Simulation summary

Formula & Space group & Method & Result \\
\hline
Sc$_{5}$Ni$_{4}$Ir & P4/mmm, No. 123 & r2SCAN & conventional cell volume 157.9 Å³; number of formula units Z 1 \\
KPdIn & F$\bar{4}$3m, No. 216 & PBE & conventional cell volume (12 atoms) 347.6 Å³ \\
Si$_{4}$Ge$_{3}$Sn & R3m, No. 160 & r²SCAN+SOC & conventional cell volume (hexagonal axes) 545.6 Å³; number of formula units Z 3; volume per atom 22.73 Å³ \\
La2Ni2I & P63/mmc & r2SCAN & conventional cell volume (10 atoms) 261.8 Å³ \\
Mg$_{11}$Hf$_{11}$TiAgB$_{48}$ & P6/mmm, No. 191 & PBEsol & conventional cell volume (72 atoms) 697.7 Å³ \\
Al$_{3}$PAs$_{2}$ & P3m1, No. 156 & PBE+D2 & conventional cell volume 130.1 Å³; number of formula units Z 1 \\
ZnPbTe$_{2}$ & P$\bar{4}$m2, No. 115 & TM & conventional cell volume 144.0 Å³; number of formula units Z 1; volume per atom 35.99 Å³ \\
TiTaNbRu$_{3}$ & P4mm, No. 99 & MACE-MPA-0 (machine-learned potential) & conventional cell volume 93.59 Å³; number of atoms in the cell 6; volume per atom 15.60 Å³ \\